Within DFT (r2SCAN), tetragonal Co$_4$MnGe$_6$ (space group #121) is found to have a shortest Co–Ge distance of 2.27 Å and a shortest Mn–Co distance of 2.81 Å. orthorhombic CrCeS$_3$ (space group #62) was studied in DFT (r2SCAN), where its shortest Cr–S distance equals 2.38 Å and its shortest Ce–S distance equals 2.95 Å. monoclinic TcThRbN$_4$ (space group #11) was studied in DFT (r2SCAN), where its shortest Tc–N distance equals 1.76 Å, its shortest Th–N distance equals 2.40 Å and its shortest Rb–N distance equals 3.00 Å. Within DFT (r2SCAN), tetragonal Al$_8$Au$_4$LaGe (space group #139) is found to have a shortest Au–Al distance of 2.57 Å, a shortest Au–Ge distance of 2.57 Å and a shortest La–Ge distance of 3.29 Å.